crystal & space group & functional & result \\
\hline
CdMgSSe & P3m1, no. 156 & DFT-r2SCAN & volume of the conventional unit cell (12 atoms) 309.6 Å³ \\
zinc-blende CdTe & - & DFT-PBEsol & cell volume V (Z = 4) 271.2 Å³ \\
3C-GaP & - & r2SCAN+D3(BJ)-ATM & conventional cell volume 160.3 Å³; number of atoms in the cell 8 \\
Heusler TiRu₂Al & Fm3̄m, no. 225 & DFT (LDA) & cell volume (Z = 4) 214.3 Å³ \\
Ta2WMoC2 & Pm & DFT-r2SCAN & unit cell volume 78.61 Å³; number of atoms in the cell 6 \\
Sr₄Zr₃PbO₁₂ (strontium zirconium lead oxide) & Im3̄m, no. 229 & r2SCANh & conventional cell volume 573.2 Å³; number of formula units Z 2 \\
NdSmO3 & Ibca & DFT-r2SCAN & cell volume (Z = 16) 1345 Å³ \\
Pt₅SnP (platinum tin phosphide) & P4/mmm, no. 123 & DFT-r2SCAN & cell volume (7 atoms) 111.2 Å³ \\
GaAl₄PAs₄ & R3m, no. 160 & SCAN & volume of the unit cell (hexagonal axes, 30 atoms) 668.7 Å³ \\
TiTa5Ni2 & P-4m2 & DFT-PBEsol & unit cell volume 125.6 Å³; number of formula units Z 1 \\
MgPt2Sn & I4/mmm & r2SCAN+SOC & volume of the unit cell (8 atoms) 134.3 Å³; volume per atom 16.78 Å³ \\
intermetallic TaNb₃Ga₂ & Amm2, no. 38 & N12 & unit-cell volume 202.1 Å³; number of formula units Z 2 \\
AlGa₆As₇ (aluminum gallium arsenide) & R3m, no. 160 & DFT-HSE06 & volume of the conventional unit cell (hexagonal axes) 960.1 Å³; number of atoms in the cell 42; volume per atom 22.86 Å³ \\
CaSnS₂ (calcium tin sulfide) & Fd3̄m, no. 227 & DFT-r2SCAN & conventional cell volume (64 atoms) 1557 Å³; volume per atom 24.32 Å³ \\
LiZn2GaCd & I-4m2 & AM05 & cell volume V (Z = 2) 191.5 Å³ \\
Y₃Sb (yttrium antimonide) & P4₂/n, no. 86 & DFT-PBEsol & cell volume (32 atoms) 917.1 Å³ \\
InAgO (indium silver oxide) & Cmme, no. 67 & MACE-MPA-0 (machine-learned potential) & volume of the conventional unit cell (12 atoms) 243.8 Å³ \\
intermetallic KRb₃Sr₄Bi₄ & I4mm, no. 107 & DFT-HSE06 & unit cell volume 1147 Å³; number of formula units Z 2 \\
Gd₄P₃Sb & Cmmm, no. 65 & DFT-PBEsol & conventional cell volume 387.2 Å³; number of formula units Z 2 \\
In₂PN & R3m, no. 160 & DFT-PBE & volume of the conventional unit cell (hexagonal axes, Z = 3) 252.0 Å³ \\
Cd(IO₃)₂ & Cmc2₁, no. 36 & r2SCAN+rVV10 & volume of the unit cell (36 atoms) 528.8 Å³; volume per atom 14.69 Å³ \\
ordered Sn₀.₅Ge₁.₅Pb₃ & Imm2, no. 44 & PET-MAD-S 1.6 (machine-learned potential) & cell volume V 699.6 Å³; number of atoms in the cell 20 \\
Ti₇Al₂₄Sb (titanium aluminum antimonide) & P4/mmm, no. 123 & DFT-r2SCAN & unit-cell volume 513.6 Å³; number of formula units Z 1; volume per atom 16.05 Å³ \\
CuInGeS₄ & I4̄, no. 82 & DFT-r2SCAN & unit cell volume 313.5 Å³; number of formula units Z 2 \\
MgAuIn & Pnma & DFT-r2SCAN & volume of the conventional unit cell 247.4 Å³; number of formula units Z 4 \\
Mg₃RuPd₂Ge₃ (magnesium ruthenium palladium germanide) & P6̄2m, no. 189 & PET-OMAD-S (machine-learned potential) & unit cell volume 142.0 Å³; number of atoms in the cell 9; volume per atom 15.77 Å³ \\
ScInGa2O6 & P3m1 & PET-OMat-S+D3(BJ) (machine-learned potential) & cell volume V 117.8 Å³; number of atoms in the cell 10 \\
MoN (molybdenum nitride) & P6₃mc, no. 186 & TPSS & unit cell volume 47.14 Å³; number of formula units Z 2; volume per atom 11.78 Å³ \\
Sn₃Se₃S₂Te & P1, no. 1 & rVV10 & volume of the conventional unit cell (Z = 1) 243.4 Å³ \\
intermetallic La₃Zn & Pm3̄m, no. 221 & DFT-r2SCAN & unit cell volume (4 atoms) 121.4 Å³ \\
CaMnAl₂O₆ (calcium manganese aluminum oxide) & C2/c, no. 15 & r2SCAN+U & unit-cell volume 438.0 Å³; number of formula units Z 4 \\
U₄C₂N & R3̄m, no. 166 & DFT-r2SCAN & volume of the conventional unit cell (hexagonal axes, Z = 3) 328.9 Å³ \\